tetragonal Ti2Zr3Al (P4/mmm) was studied in DFT-r2SCAN, where its volume equals 20.1 Å^3/atom. calcite-type AlBO3 was studied in Boltzmann equation in the hybrid HSE06, where its off-diagonal fraction κ_OD/κ_L at 300 K from phonon Boltzmann transport at the HSE06 level equals 1.09 %, its κ_ph anisotropy ratio (max/min, 300 K, HSE06-BTE) equals 1.06, its phonon thermal conductivity κ_ph in the direction where it is lowest, from the Boltzmann equation with HSE06 at 300 K equals 40.64 W/m-K, its average phonon linewidth-to-frequency ratio at 300 K from the Boltzmann transport equation with HSE06 equals 0.56 % and its HSE06 lattice thermal conductivity κ_lat at 300 K, averaged over x, y and z equals 42.2 W/m-K. Within DFT-r2SCAN, rhombohedral RuCaF6 (R-3) is found to have an average partial charge on calcium by Bader partitioning of 1.72 e, an average partial charge on ruthenium by Bader partitioning of 2.25 e and an average partial charge on fluorine by Bader partitioning of -0.66 e. Within r²SCAN-L, tetragonal Al2FeMn (P4/mmm) (+2% equibiaxial strain in (100), other strain components zero) is found to have a N(E) within ~0.2 eV of E_F of 0.672 states/eV per atom, a mean Fermi velocity ⟨v_F⟩ of 2.703 10⁵ m/s, a DOS spin polarization near E_F of -55.09 % and a max. atomic spin moment m_s of 2.465 μ_B. hexagonal NbLaGe3 (P63/mmc) was studied in DFT-r2SCAN (remark: metallic, and in good metals electrons carry most of the heat), where its bulk-to-shear modulus ratio equals 1.60, its longitudinal wave velocity equals 5.27 km s⁻¹, its transverse sound velocity equals 3.07 km s⁻¹, its average sound velocity equals 3.41 km s⁻¹, its Debye characteristic temperature equals 369 K and its minimal lattice thermal conductivity (k_min) equals 0.84 W/m-K. tetragonal CdMgSr10 (I4/mmm) (keeping the Ca10MgCd lattice) was studied in DFT-PBEsol, where its wavenumber of the lowest-lying optical phonon at the Brillouin zone centre (negative if imaginary) equals 43.23 cm^-1. A Ta substitutional on Mo in α-MoO3 (Pnma) was studied in DFT-HSE06 (remark: further charges may be stable), where its zero-phonon line (ZPL) for electron capture at q = 0 equals 1.95 eV, its Franck-Condon shift d_FC for capture of an electron by a center of charge 0 equals 1.30 eV, its mean phonon energy ħω for electron capture at q = 0 equals 72 meV, its HR factor S, lower limit (e⁻ capture, charge state 0) equals 18.0 and its configuration-coordinate crossing-point barrier for electron capture by the 0 charge state equals 0.08 eV. Within r²SCAN+rVV10, monoclinic C6H12O4·H2O (C2) is found to have a formation energy relative to the convex hull of 123 meV/atom, a cohesive energy of the solid of 4.30 eV per atom and a D_calc of 1.48 g/cm³. the monoclinic Zr2CO(1 0 0) surface (C2/c) was studied in DFT-r2SCAN, where its specific surface energy equals 1.71 J/m². triclinic In2ZnSe3S (P1) was studied in r²SCAN and r²SCAN+rVV10, where its ε_∞ equals 6.55, its ionic dielectric constant ε_ion equals 3.34, its optical refractive index equals 2.56, its refractive index anisotropy (Δn) equals 0.041, its reflectivity below the band gap equals 0.192 and its electronic polarizability volume equals 28.2 Å³ per formula unit. Within HSE06 + spin-orbit coupling, Mg3Sb2 (P-3m1) is found to have a Seebeck coefficient S of the undoped material at 300 K of -176 μV K⁻¹, a Seebeck coefficient S of the undoped material at 600 K of -170 μV K⁻¹ and a Seebeck coefficient S of the undoped material at 900 K of -168 μV K⁻¹. Within DFT-r2SCAN, Ga2PTe (P-3m1) is found to have a volume of 25.9 Å^3/atom. orthorhombic SnPtMg (Pnma) was studied in DFT-HSE06, where its calculated E_gap equals 0.00 eV. Sr4Mn3O10 (Cmce) was studied in r²SCAN+U, where its heat of formation equals -2.63 eV per atom. Within DFT-r2SCAN, orthorhombic Pd2SmSi (Pnma) is found to have a plasma energy of 2.33 eV, an rms band velocity at the Fermi level of 3.13 ×10⁵ m/s, a ρ_0λ product of 30.4 ×10⁻¹⁶ Ω m², a min. plasma freq. of 1.73 eV, a Drude plasma energy (maximum over directions) of 2.67 eV and a ρ × λ (best axis) of 23.5 ×10⁻¹⁶ Ω m². tetragonal IrRhCaAs2 (I-4m2) was studied in DFT-r2SCAN, where its bare Drude plasma energy equals 4.22 eV, its smallest principal value of unscreened ħω_p equals 4.03 eV, its energy of the lowest plasmon mode equals 7.01 eV, its solar-weighted absorptance of an optically thick sample equals 47 %, its fraction of daylight transmitted by a 10-nm-thick film equals 33 % and its hyperbolic window width equals 0.00 eV. Within r²SCAN+D3(BJ), trigonal TaZrSeTe3 (P3m1) (+0.5% biaxial strain parallel to (0001)) is found to have a wavenumber of the lowest-lying optical phonon at the Brillouin zone centre (negative if imaginary) of 23.74 cm^-1. trigonal V2CSe2 (P-3m1) was studied in r²SCAN+rVV10, where its V-site V_zz equals -0.86 ×10²¹ V/m², its quadrupole asymmetry parameter for vanadium equals 0.23, its magnitude of e²qQ/h at the V site equals 1.08 MHz, its highest nuclear quadrupole resonance frequency of vanadium equals 0.230 MHz, its C-site V_zz equals 0.33 ×10²¹ V/m² and its quadrupole asymmetry parameter for carbon equals 0.10. Sr2FePtO6 (R-3) was studied in DFT-HSE06 (remark: the magnetic order is undecided), where its magnetic moment per atom equals 0.10 μB/atom. orthorhombic Al2Mn (Cmcm) was studied in DFT-r2SCAN, where its average partial charge on manganese by Bader partitioning equals -0.76 e and its average partial charge on aluminum by Bader partitioning equals 0.38 e. Within DFT-r2SCAN, BaAu3Sn (I4mm) is found to have a Ba-site V_zz of -5.94 ×10²¹ V/m², a quadrupole asymmetry parameter for barium of 0.00, a magnitude of e²qQ/h at the Ba site of 33.9 MHz, a highest nuclear quadrupole resonance frequency of barium of 17.0 MHz, a Sn-site V_zz of -1.37 ×10²¹ V/m² and a quadrupole asymmetry parameter for tin of 0.00. Si→Al substitution at the Ti5Si3(0001)/Si(111) junction interface (areal density 1.95 × 10¹⁴ cm⁻²) was studied in DFT-r2SCAN (remark: another sort of site lies lower; the contact is strongly strained; an idealized interface; this method failed its lab check), where its energy on the substitutional site in the interior of Si relative to the main interface site equals 1.24 eV, its energy for Si-site substitution in the sixth atomic plane of Si with respect to the main interfacial site equals 1.16 eV, its ΔE (substituting for Si in Si atomic layer 3, relative to the main interface site) equals 0.69 eV, its site energy when replacing a host atom in the second silicon atomic layer, with the main interface site taken as zero equals 0.00 eV, its energy change on moving the impurity from the main interface site to a substitutional site in the first silicon atomic layer equals 0.04 eV and its energy at the Ti site in bulk Ti5Si3 relative to the main interface site equals 0.32 eV. Within r²SCAN+rVV10, AgAlS2 (110) (I-42d) on top of ZnS (110) (F-43m) is found to have an interfacial work of separation of 0.496 J/m², a shortest distance across the interface of 2.35 Å and an interfacial dipole shift of 0.335 eV. Within MACE-MPA-0 (machine-learned potential), rhombohedral RuFeRb2O6 (R3m) is found to have an incompressibility of 46 GPa.